DFT results

Q: What does r2SCAN give for Ta2WMo [Fm-3m]?
A: The energy above hull is 11 meV/atom, the cohesive energy is 7.52 eV/atom, the states at Fermi level is 0.72 per eV per atom, the unenhanced Sommerfeld coefficient is 6.76 mJ/(mol K²), the density is 15.94 g/cm³ and the formation energy with spin-orbit coupling is -0.147 eV/atom.

Q: What does PBEsol+DMFT give for the Pt₆Ni₅Al(100) surface [C2/m] (6.5 Å thick film)?
A: The electronic heat capacity coefficient γ is 210.7 mJ/(mol K²).

Q: What does r2SCAN give for B19 TiAu [Pmma]?
A: The isochoric heat capacity (50 K) is 18.6 J/(mol K), the isochoric heat capacity (100 K) is 35.4 J/(mol K), the isochoric heat capacity (200 K) is 45.4 J/(mol K), the isochoric heat capacity (298 K) is 47.8 J/(mol K), the isochoric heat capacity (600 K) is 49.4 J/(mol K) and the isochoric heat capacity (1000 K) is 49.6 J/(mol K).

Task: estimate the r2SCAN+U result for quadruple perovskite PrCu3Mn4O12 [Im-3].
Answer: energy above hull 0.0 meV/atom, states at Fermi level 0.15 per eV per atom, unenhanced Sommerfeld coefficient 6.8 mJ/(mol K²), density 6.32 g/cm³ and net moment without 4f moments 10.00 μB per formula unit

Task: estimate the PET-OMAD-S (machine-learned potential) result for AgBaAs [P-6m2].
Answer: lowest optical phonon at the zone centre (negative if imaginary) 71.47 cm⁻¹, mean linear thermal expansion coefficient at 300 K 16.93 10⁻⁶/K, thermal expansion coefficient across the c axis at 300 K 11.17 10⁻⁶/K, thermal expansion coefficient along the c axis at 300 K 28.44 10⁻⁶/K, mean Grüneisen parameter at 300 K 1.605 and heat capacity at constant pressure at 300 K 74.91 J/(mol K)

Task: estimate the PBEsol+DMFT result for VRu₃ [Pm-3m].
Answer: electronic heat capacity coefficient γ 12.100 mJ/(mol K²)

Task: estimate the r2SCAN+rVV10 result for amorphous 67SiO2·26.6ZnO·6.4Al2O3 (remark: a learned potential made the glass).
Answer: vibrational entropy at 300 K 1.95 k_B per atom and zero-point energy 94.3 meV/atom

Task: estimate the r2SCAN result for La₂Ga₃Si [Fmmm].
Answer: energy above hull 0.0 meV/atom, cohesive energy 4.34 eV/atom, states at Fermi level 0.37 per eV per atom, unenhanced Sommerfeld coefficient 5.22 mJ/(mol K²) and density 6.16 g/cm³

Task: estimate the r2SCAN+rVV10 result for Ba₂Te₃ [P-1].
Answer: vibrational entropy (50 K) 59.5 J/(mol K), vibrational entropy (100 K) 127.5 J/(mol K), vibrational entropy (200 K) 208.0 J/(mol K), vibrational entropy (298 K) 257.0 J/(mol K), vibrational entropy (600 K) 343.5 J/(mol K) and vibrational entropy (1000 K) 407.0 J/(mol K)

Task: estimate the PBEsol+DMFT result for the IrNi₃(110) surface [P4/mmm] (5.5 Å thick film).
Answer: electronic heat capacity coefficient γ 41.96 mJ/(mol K²)

Task: estimate the r2SCAN result for SrCu₄Bi [F-43m].
Answer: energy above hull 323 meV/atom, cohesive energy 3.29 eV/atom, states at Fermi level 0.25 per eV per atom, unenhanced Sommerfeld coefficient 3.54 mJ/(mol K²), density 8.60 g/cm³ and formation energy with spin-orbit coupling 0.002 eV/atom

Q: What does PBEsol give for PtAg [P-6m2]?
A: The lowest optical phonon at the zone centre (negative if imaginary) is 64.25 cm⁻¹, the mean linear thermal expansion coefficient at 300 K is 10.88 10⁻⁶/K, the thermal expansion coefficient across the c axis at 300 K is 9.376 10⁻⁶/K, the thermal expansion coefficient along the c axis at 300 K is 13.89 10⁻⁶/K, the mean Grüneisen parameter at 300 K is 2.477 and the heat capacity at constant pressure at 300 K is 50.06 J/(mol K).